Calculated properties

With r2SCAN, we obtain for Sr2AuO2Br (R-3m) a unit cell volume (hexagonal axes) of 419.5 Å³, a number of atoms in the cell of 18 and a volume per atom of 23.31 Å³.
With PBEsol, we obtain for BaIrSnO6 (P312) a unit cell volume (Z = 1) of 141.0 Å³.
With PET-OMAD-S (machine-learned potential), we obtain for zinc-blende BeTe a unit cell volume of 177.0 Å³ and a number of formula units Z of 4.
Calculations on TiCu3O4 (P2/m) with PBEsol yield a unit cell volume of 90.36 Å³ and a number of atoms in the cell of 8.
Calculations on Ti4CN3 (P4/mmm) with PBE yield a unit cell volume of 77.82 Å³, a number of atoms in the cell of 8 and a volume per atom of 9.728 Å³.
With PBEsol, we obtain for V2C (P-3m1) a unit cell volume (Z = 1) of 31.71 Å³ and a volume per atom of 10.57 Å³.
With r²SCAN+rVV10+SOC, we obtain for C3H9ClSn (P21/m) a unit cell volume of 320.0 Å³, a number of atoms in the cell of 28 and a volume per atom of 11.43 Å³.
With HSE06, we obtain for BaSnSeTe (Pmm2) a unit cell volume (Z = 1) of 150.2 Å³ and a volume per atom of 37.55 Å³.
With MS-B86bl, we obtain for AlTlSb2 (I-42d) a unit cell volume of 534.2 Å³, a number of formula units Z of 4 and a volume per atom of 33.39 Å³.
Calculations on dolomite-type BaTi(BO3)2 (R-3) with r²SCAN+U yield a unit cell volume (hexagonal axes, 30 atoms) of 362.1 Å³.
With r2SCAN, we obtain for Ca2CoPtN2 (Pmmm) a unit cell volume of 93.37 Å³ and a number of atoms in the cell of 6.
Calculations on CdHg2TeSSe (P2_1) with PBEsol yield a unit cell volume (Z = 2) of 349.5 Å³ and a volume per atom of 29.13 Å³.
Calculations on Sr2MoRuO6 (I4/m) with MACE-MPA-0 (machine-learned potential) yield a unit cell volume of 257.8 Å³ and a number of formula units Z of 2.
Calculations on fcc Au with PBEsol yield a unit cell volume (4 atoms) of 68.01 Å³.
With PET-OMat-S (machine-learned potential), we obtain for Ge2Sb2Te5 (Cm) a unit cell volume (18 atoms) of 581.1 Å³.
Calculations on CaSnN2 (I-42d) with PBEsol yield a unit cell volume (16 atoms) of 248.8 Å³ and a volume per atom of 15.55 Å³.
With r2SCAN, we obtain for TmCuO2 (P63/mmc) a unit cell volume (16 atoms) of 232.5 Å³.
With PET-MAD-S 1.6 (machine-learned potential), we obtain for cubic CdF2 a unit cell volume of 155.9 Å³, a number of atoms in the cell of 12 and a volume per atom of 13.00 Å³.
Calculations on Fr2LiCeF6 (Fm-3m) with r²SCAN+U yield a unit cell volume of 746.0 Å³ and a number of atoms in the cell of 40.
With r2SCAN, we obtain for Rh6Zn5In (Immm) a unit cell volume (24 atoms) of 331.9 Å³.
With r2SCAN, we obtain for AgCuCdCl4 (Imma) a unit cell volume (28 atoms) of 638.4 Å³.
With PBEsol, we obtain for AgS3 (Im-3m) a unit cell volume of 133.2 Å³ and a number of formula units Z of 2.
Calculations on V6AgSe8 (R-3) with LDA yield a unit cell volume (hexagonal axes, Z = 3) of 804.7 Å³ and a volume per atom of 17.88 Å³.
Calculations on CuNiO2 (C2/m) with r2SCAN yield a unit cell volume of 76.24 Å³ and a number of atoms in the cell of 8.